{"compound": "Mg4CuIn", "space_group": "C2/c", "method": "MACE-MPA-0 (machine-learned potential)", "volume of the unit cell [Å³]": 511.0, "number of atoms in the cell": 24}
{"compound": "orthorhombic ordered Mg₀.₂₅Zn₀.₇₅S", "space_group": "Pmc2₁", "method": "DFT (PBEsol)", "volume of the unit cell (16 atoms) [Å³]": 320.6}
{"compound": "triclinic AlSiO₆H₅", "space_group": "P1", "method": "r2SCAN+rVV10", "volume of the unit cell (13 atoms) [Å³]": 85.67}
{"compound": "cubic LuBa₂PO₆", "space_group": "Fm3̄m", "method": "HISS+SOC", "volume of the unit cell (40 atoms) [Å³]": 495.9}
{"compound": "monoclinic V₃Te₂Se₄", "space_group": "Cm", "method": "rev-vdW-DF2", "volume of the unit cell (18 atoms) [Å³]": 380.9}
{"compound": "rhombohedral Mn₃Pb₂O₈", "space_group": "R3̄m", "method": "r2SCAN+U+rVV10", "volume of the unit cell (hexagonal axes, Z = 3) [Å³]": 521.0}
{"compound": "tetragonal aluminum (Al)", "space_group": "I4₁/amd", "method": "PET-OMAD-S (machine-learned potential)", "volume of the unit cell [Å³]": 75.05, "number of atoms in the cell": 4}
{"compound": "trigonal Ti₂CdSiO₆", "space_group": "P3̄m1", "method": "PET-OMat-S (machine-learned potential)", "volume of the unit cell (Z = 1) [Å³]": 117.4}
{"compound": "Ti2AuN", "space_group": "Cmcm", "method": "DFT (r2SCAN)", "volume of the unit cell (Z = 4) [Å³]": 212.3, "volume per atom [Å³]": 13.27}
{"compound": "PbEr2I2", "space_group": "R-3m", "method": "HSE06+D3", "volume of the unit cell (hexagonal axes) [Å³]": 490.7, "number of atoms in the cell": 15}
{"compound": "LaMn2Al2C", "space_group": "P4/mmm", "method": "MACE-MPA-0 (machine-learned potential)", "volume of the unit cell (6 atoms) [Å³]": 91.45}
{"compound": "triclinic In₄Na₄As₃P", "space_group": "P1", "method": "hybrid DFT (HSE06)", "volume of the unit cell [Å³]": 319.5, "number of atoms in the cell": 12}